DFT results

1. SbBP2 (P3m1): PET-MAD-S 1.6 (machine-learned potential) cell volume V (Z = 1) 78.11 Å³, volume per atom 19.53 Å³
2. NiCuSi2 (#59): r2SCAN cell volume V 201.1 Å³, number of atoms in the cell 16
3. TiMoGe2Si2 (#38): LDA cell volume V 168.9 Å³, number of atoms in the cell 12
4. BaAl2SnO6 (#148): r2SCAN cell volume V (hexagonal axes) 426.9 Å³, number of formula units Z 3
5. BaMg4La (#216): AM05 cell volume V (Z = 4) 718.4 Å³
6. Pd3RhNi4As2P2 (#107): PET-OMat-S (machine-learned potential) cell volume V 322.1 Å³, number of atoms in the cell 24, volume per atom 13.42 Å³
7. Hf3SSe5 (#8): r²SCAN+D3(BJ) cell volume V 443.9 Å³, number of formula units Z 2
8. Na4WO5 (P-1): PBE cell volume V (20 atoms) 249.2 Å³, volume per atom 12.46 Å³